Calculated properties

Compound, Symmetry, Functional, Remark, Result
monoclinic Ta3Bi2RbCs2O12, #11, r2SCAN+rVV10, -, volume of the unit cell (40 atoms) 767.2 Å³
LuOH, R-3m, hybrid DFT (HSE06), -, volume of the unit cell (hexagonal axes) 212.6 Å³; number of formula units Z 6; volume per atom 11.81 Å³
cubic MgCoMn2, #216, SevenNet-0 (machine-learned potential), not the ground state, volume of the unit cell 216.3 Å³; number of formula units Z 4
K2Ti4Cr2O13, C2/m, PBE+U, -, volume of the unit cell 539.7 Å³; number of atoms in the cell 42
monoclinic CaSb4, #14, PET-MAD-S 1.6 (machine-learned potential), -, volume of the unit cell 360.3 Å³; number of formula units Z 2; volume per atom 36.03 Å³
tetragonal AgRuLu2C, #123, LAK, -, volume of the unit cell (5 atoms) 93.25 Å³; volume per atom 18.65 Å³
LaYPd2Ga2, P-3m1, DFT (r2SCAN), -, volume of the unit cell 128.3 Å³; number of formula units Z 1
WRh, Pmma, DFT (PBEsol), -, volume of the unit cell 57.76 Å³; number of formula units Z 2